DFT results

β-K2SO4-type rubidium zinc bromide by r²SCAN+rVV10 (remark: has imaginary modes) → lowest phonon frequency ω_min (imaginary shown as negative) -11 cm-1, maximum phonon frequency 244 cm-1, highest zone-centre LO frequency 244 cm-1
Ba3Y2MoO9 (P-3m1, trigonal) by DFT (r2SCAN) (remark: has imaginary modes) → lowest phonon frequency ω_min (imaginary shown as negative) -118 cm-1, maximum phonon frequency 807 cm-1